{"formula": "BaCaAsF", "sg": "P4/nmm", "xc": "r2SCAN", "average volume per atom [Å^3/atom]": 26.8}
{"formula": "Pt₃Ni", "sg": "Pmmm, No. 47", "case": "(110) facet, 4.4 Å thick film", "xc": "HSE06", "remark": "doubtful", "spin polarization around the Fermi energy [%]": -19.47}
{"formula": "Sc2MnAuC", "sg": "P4/mmm", "case": "at 4 GPa", "xc": "r²SCAN+rVV10", "remark": "not the ground state", "density of states within about 0.2 eV of the Fermi energy [states/eV per atom]": 0.425, "spin polarization around the Fermi energy [%]": 12.26, "highest spin moment of any atom [Bohr magnetons]": 3.145}
{"formula": "C₆H₁₁NO₂", "sg": "P1̄, No. 2", "xc": "HSE06+D3(BJ)", "computed band-gap energy [eV]": 6.60}
{"formula": "Fe₃AlSi₂", "sg": "P4/mmm, No. 123", "xc": "r2SCAN", "average volume per atom [Å^3/atom]": 10.6}
{"formula": "La₂MnSbO₇", "sg": "Imma, No. 74", "xc": "r²SCAN+U", "remark": "has imaginary modes; may be too low, without LO-TO splitting", "ω_max [cm-1]": 709}
{"formula": "CuAgZnBr4", "sg": "P1", "case": "P1 order with 50% unlike pairs", "xc": "r2SCAN", "average volume per atom [Å^3/atom]": 27.6}
{"formula": "Cs₂TlInI₄", "sg": "P2/m, No. 10", "xc": "r²SCAN+rVV10", "number of 5p electrons per cesium atom in filled states": 6.0, "occupied Cs 5p band center relative to the valence band maximum [eV]": -7.99, "number of 6s electrons per thallium atom in filled states": 2.0, "occupied Tl 6s band center relative to the valence band maximum [eV]": -4.19, "number of 6p electrons per thallium atom in filled states": 0.9, "number of 5s electrons per indium atom in filled states": 2.0}
{"formula": "Pm-3m PrCd(110) on P63/mmc Sr(0001)", "xc": "r²SCAN+rVV10", "work of separation (WoS) [J/m^2]": 1.28, "shortest interatomic distance across the interface [Å]": 3.43, "work function of PrCd minus that of Sr [eV]": 0.46}
{"formula": "CaRhIn", "sg": "Pnma, No. 62", "xc": "r2SCAN", "λ⟨ω²⟩ (r2SCAN, with any SOC correction) [meV²]": 59, "logarithmic average phonon frequency ω_log in r2SCAN, including any spin-orbit correction [meV]": 10.7}
{"formula": "Pb₂Ni(PO₄)₂", "sg": "P2₁/c, No. 14", "xc": "r²SCAN+U", "bulk/shear modulus ratio": 2.10, "P-wave velocity VP [km/s]": 4.25, "speed of sound (transverse waves) [km/s]": 2.29, "Debye velocity [km/s]": 2.56, "Debye temperature θD [K]": 321, "lower limit of lattice thermal conductivity [W m-1 K-1]": 0.87}
{"formula": "Sc₄MgPt₅", "sg": "P4/mmm, No. 123", "xc": "r2SCAN", "hyperbolic bandwidth [eV]": 0.00, "mean interband ε″ (800–2500 nm)": 20}